| Compound | Space group | System | Method | Result |
|---|---|---|---|---|
| Ca3AlN3 (calcium aluminum nitride) | P21/c | interstitial Al, in the growth environment that most promotes this defect | r2SCAN with HSE06 band edges | charge-state +3 formation energy (E_F at the VB maximum) -1.74 eV |
| LiBeN (lithium beryllium nitride) | P21/c | Al on the Be site, in the growth environment that most promotes this defect | r2SCAN with HSE06 band edges | charge-state +1 formation energy (E_F at the VB maximum) -0.92 eV; charge-state 0 formation energy (E_F at the VB maximum) 2.01 eV; charge-state -1 formation energy (E_F at the VB maximum) 5.44 eV |